HSE06 run on Re6RuOs [P-6m2] finished: enthalpy of formation = -0.1 eV per atom
r²SCAN with HSE06's shift run on Al-Zr-Ba-O-N glass (cation ratio Al:Zr:Ba = 55:25:20, N/(N+O) = 0.13) (remark: a learned potential made the glass) finished: calculated band gap energy by the Tauc method = 4.317 eV, index of refraction (n) for 633 nm light = 1.894
r²SCAN+rVV10 run on Ag2(NH3)4SO4 [P-421c, tetragonal] finished: effective mass of conduction electrons within the a–b plane = 0.81 m0, electron effective mass along [001] = 0.99 m0
r²SCAN+rVV10 run on orthorhombic ScAlN2(010) [wurtzite (10-10)]/orthorhombic NdBO3(101) finished: ideal work of separation = 1.77 J/m², d_min (film–substrate) = 2.15 Å, interface dipole barrier = -0.40 eV
AM05 run on Ti3Al5 [Pmmm, orthorhombic] (remark: doubtful: it includes the strain energy of another functional's geometry) finished: enthalpy of formation = -0.4 eV per atom
r²SCAN+rVV10 run on hexagonal Nd(0001)/trigonal SrMg2Bi2(0001) finished: d_min (film–substrate) = 3.12 Å, interface dipole barrier = 0.192 eV
r²SCAN+rVV10 run on Al-Hf-Zr-Y-O-N glass (cation ratio Al:Hf:Zr:Y = 63:15:15:7, N/(N+O) = 0.4) (remark: a learned potential made the glass) finished: harmonic cV at 500 K = 0.597 kJ/(kg K), harmonic cV at 600 K = 0.624 kJ/(kg K)
r²SCAN+U run on SnV2WO8 [Cmmm, orthorhombic] finished: net magnetization = 0.0 μ_B/atom
r²SCAN with HSE06 band edges run on aluminum orthotantalate (AlTaO4) [I41md, tetragonal], V(Ta) (remark: further charges may be stable) finished: N_unpaired (q = -5) = 0.00
r²SCAN run on Y5Fe2 [C2/c, monoclinic] finished: mean atomic volume = 27 Å³/atom
PBEsol run on CuInSn [P2/m, monoclinic] finished: N(E) within ~0.2 eV of EF = 0.318 states/eV per atom, free-carrier plasma energy averaged over all directions = 6.904 eV, directionally averaged resistivity–mean free path product = 11.49 10⁻¹⁶ Ω m²
r²SCAN run on La2YCo [Pnma, orthorhombic] finished: average net Bader charge per La atom = 0.52 e, average net Bader charge per Y atom = 0.89 e, average net Bader charge per Co atom = -1.93 e
r²SCAN+rVV10 run on C10H8ClN3O2Zn [P-1, triclinic] finished: modulus of the chlorine nuclear quadrupole coupling e²Qq/h = 20.2 MHz, highest zero-field quadrupole resonance frequency of the Cl nuclei = 10.1 MHz
r²SCAN+U run on MgZnFe4O8 [R3m, rhombohedral] finished: bulk modulus = 183 GPa
r²SCAN run on Li2CeF6 [P-31m, trigonal] finished: hull distance = 3 meV atom⁻¹, cohesive energy of the solid = 5.01 eV per atom, ρ = 4.15 g/cm³
r²SCAN+rVV10 run on (0 0 1)-oriented KSrP surface [P4/nmm, tetragonal] finished: surface energy γ = 0.4 J/m²